DFT results

| crystal | symmetry | case | method | remark | result |
|---|---|---|---|---|---|
| Li₃Np₂PuSe₆ | C2/m | - | r²SCAN | - | average electron effective mass 7.30 mₑ |
| C₂₀H₁₀F₂N₂O₂ | P-1 | - | r²SCAN+rVV10 | - | effective electron mass at 14° to the [110] direction 2.0 mₑ; effective electron mass at 11° to the [101] direction 4.7 mₑ |
| YCu8In3 | R3m | - | r²SCAN | - | Y-site Vzz -2.50 ×10²¹ V/m²; asymmetry parameter η of the Y EFG tensor 0.00 |
| B₄CrNd | Pbam | - | r²SCAN | - | ⟨V_Bader⟩(Nd) 15.9 Å^3; ⟨V_Bader⟩(Cr) 9.8 Å^3; ⟨V_Bader⟩(B) 9.4 Å^3 |
| CoGa₅Y₃ | P-62m | - | r²SCAN | - | mean Bader effective charge QB of Y 1.57 e; mean Bader effective charge QB of Co -0.86 e; mean Bader effective charge QB of Ga -0.77 e |
| Cl₂CuO₆Se₂Sr₂ | P2₁/c | - | r²SCAN and HSE06 | - | ε∞ 3.34; ionic dielectric constant 8.15; refraction index 1.83; birefringence δ 0.115; electronic zero-frequency reflectivity R(0) 0.086; electronic polarizability αe 22.2 Å³ per formula unit |
| As₂Ba₂O₂Zn₃ | I4/mmm | free carriers (electrons) | r²SCAN with spin–orbit coupling | The undoped crystal's own electrons and holes change the coefficient by 10 μV/K or more up to 10¹⁸ per cm³ at 600 K and up to 10¹⁹ at 900 K, and the second set's often at heavier doping and lower temperature too. Those values hang on the gap, and on giving electrons and holes the same relaxation time. r2SCAN usually makes a gap too narrow. HSE06 gives these bands a gap of 0.96 eV | Seebeck coefficient S at room temperature and doping concentration 1e+18 cm⁻³ -373 μV/K; Seebeck coefficient S at room temperature and doping concentration 1e+19 cm⁻³ -190 μV/K; Seebeck coefficient S at room temperature and doping concentration 1e+20 cm⁻³ -60 μV/K |
| FeIr₂O₁₂Sr₆ | C2/m | - | r²SCAN+U | - | G 72.3 GPa; E-modulus 185 GPa; Poisson ratio (ν) 0.28; density 6.64 g/cc; bulk modulus (K) 139 GPa; universal elastic anisotropy index 0.18 |